First-principles data

| formula | space group | system | functional | remark | result |
|---|---|---|---|---|---|
| triclinic C18H32O22Y2 | P-1 | - | r²SCAN+rVV10 | - | elastic stiffness constant C45 -5.6 GPa; elastic stiffness constant C46 -3.3 GPa; elastic stiffness constant C56 6.0 GPa |
| rhombohedral Y4N3 | R-3m | (0001) face | r²SCAN | on (0001), nearest to Y | E_a(H2(g) dissociative adsorption, r2SCAN) 0.151 eV; H2 dissociation TS energy (r2SCAN) 0.15 eV |
| monoclinic Cu2ZnSiTe3S | Cm | temperature: 300 | Boltzmann equation in the hybrid HSE06 | - | orientationally averaged κ_ph at T = 300 K from the BTE with HSE06 force constants 5.28 W/m·K; lowest directional lattice thermal conductivity at 300 K from the Boltzmann transport equation with HSE06 4.75 W/m·K; κ_L,max/κ_L,min at 300 K (HSE06, BTE) 1.20; average phonon linewidth as a percentage of frequency at 300 K from a BTE calculation at the HSE06 level 1.76 %; wave-like tunneling fraction of κ_L at 300 K from the Boltzmann transport equation with HSE06 1.44 % |
| trigonal chromium selenide bromide | P3m1 | - | PBEsol+DMFT | - | largest long-lived d-shell local moment in the paramagnetic state 3.265 μB; largest instantaneous d-electron local moment 3.466 μB |
| HfMo2O5 | P-1 | - | r²SCAN | - | density ρ 7.91 g cm⁻³; ΔE vs. competing phases 158 meV/atom; cohesive energy 6.43 eV atom⁻¹ |
| hexagonal Ca3SbBO3 | P6_3/mmc | - | diffusion Monte Carlo on cohesion (with LDA's fixed nodes) | - | cohesive energy E_coh from diffusion quantum Monte Carlo 5.40 eV atom⁻¹ |
| orthorhombic praseodymium borate | - | Cl substituting for O, 4c site (0.1, 0.25, 0.57), most favorable growth conditions for this defect | r²SCAN with HSE06 band edges | - | defect formation energy E^f for a mid-gap Fermi level 1.78 eV |
| melt-quenched amorphous Ta0.69Si0.31O2.345 | - | - | r²SCAN+rVV10 | a learned potential made the glass | site-averaged O Born charge -2.23 e; site-averaged Si Born charge 3.84 e; site-averaged Ta Born charge 5.89 e |